BaSc₂Ni₉ (R3̄m, #166)
functional: r²SCAN
ħω_p: 2.71 eV
root-mean-square Fermi velocity: 2.09 ×10⁵ m/s
electrical resistivity times electron MFP: 16.1 ×10⁻¹⁶ Ω m²
lowest free-carrier plasma energy: 2.34 eV
maximum plasma frequency: 2.88 eV
best-axis ρλ: 14.6 ×10⁻¹⁶ Ω m²

VCo₂Al₃ (P4/mmm, #123)
functional: r²SCAN
ħω_p: 2.81 eV
root-mean-square Fermi velocity: 3.43 ×10⁵ m/s
electrical resistivity times electron MFP: 22.3 ×10⁻¹⁶ Ω m²
lowest free-carrier plasma energy: 1.99 eV
maximum plasma frequency: 3.14 eV
best-axis ρλ: 18.5 ×10⁻¹⁶ Ω m²

Y₂Pt₄CuSi₃ (P4̄m2, #115)
functional: r²SCAN
ħω_p: 4.40 eV
root-mean-square Fermi velocity: 5.49 ×10⁵ m/s
electrical resistivity times electron MFP: 14.7 ×10⁻¹⁶ Ω m²
lowest free-carrier plasma energy: 2.98 eV
maximum plasma frequency: 4.96 eV
best-axis ρλ: 11.4 ×10⁻¹⁶ Ω m²

Zr₃Fe (Immm, #71)
functional: r²SCAN
ħω_p: 3.57 eV
root-mean-square Fermi velocity: 3.35 ×10⁵ m/s
electrical resistivity times electron MFP: 13.8 ×10⁻¹⁶ Ω m²
lowest free-carrier plasma energy: 3.03 eV
maximum plasma frequency: 4.19 eV
best-axis ρλ: 10.3 ×10⁻¹⁶ Ω m²